Simulation summary

When Ba3Al2UO8 [P-3m1, No. 164] is calculated with r2SCAN+U, the volume of the unit cell (14 atoms) is 227.4 Å³ and the volume per atom is 16.24 Å³. We ran r2SCAN+rVV10 on Cu5InTe4 [Cm, No. 8] and found that its cell volume V (20 atoms) is 467.2 Å³. When Cs2LiDyBr6 [P4/mmm] is calculated with PET-OMat-S (machine-learned potential), the unit cell volume (10 atoms) is 359.2 Å³ and the volume per atom is 35.92 Å³. We ran r2SCAN meta-GGA on Ni6Pd5Ge6 [I4/mmm, No. 139] and found that its unit-cell volume is 950.0 Å³, its number of atoms in the cell is 68 and its volume per atom is 13.97 Å³. When In4GaPSb4 [R3m, No. 160] is calculated with rMS-RPBEl, the cell volume V (hexagonal axes) is 976.1 Å³ and the number of atoms in the cell is 30. We ran MACE-MPA-0 (machine-learned potential) on TlAgMnSnBr6 [R3] and found that its unit cell volume (hexagonal axes) is 967.3 Å³ and its number of atoms in the cell is 30. We ran vdW-DF2 on 3R-indium monoselenide and found that its volume of the conventional unit cell (hexagonal axes, 12 atoms) is 405.8 Å³. We ran PET-OMat-S (machine-learned potential) on CuGaSSe [P3m1, No. 156] and found that its conventional cell volume is 85.16 Å³ and its number of formula units Z is 1. We ran PET-OMAD-S (machine-learned potential) on Sn2Cd3SeTe4 [I4/mmm, No. 139] and found that its cell volume is 551.4 Å³ and its number of atoms in the cell is 20. We ran DFT (PBEsol) on La2PtGa [Amm2, No. 38] and found that its cell volume V is 202.7 Å³ and its number of formula units Z is 2. When Ca3AlN3 [P4/mmm, No. 123] is calculated with r2SCAN meta-GGA, the unit cell volume (7 atoms) is 113.4 Å³. We ran DFT-LDA on Ag4CuAl5 [P-6m2, No. 187] and found that its unit-cell volume is 152.2 Å³, its number of formula units Z is 1 and its volume per atom is 15.22 Å³. When AlIn3P3As [Pm, No. 6] is calculated with DFT-LDA, the cell volume is 192.0 Å³ and the number of atoms in the cell is 8. When LiC [Immm, No. 71] is calculated with MACE-MPA-0+D3(BJ) (machine-learned potential), the cell volume is 90.17 Å³ and the number of formula units Z is 4. We ran HSE06 hybrid DFT on zinc tin phosphide [Pmc21, No. 26] and found that its cell volume is 182.1 Å³, its number of atoms in the cell is 8 and its volume per atom is 22.76 Å³. When CsAlTe2 [I4/mcm, No. 140] is calculated with r2SCAN+rVV10, the unit-cell volume (Z = 4) is 584.6 Å³.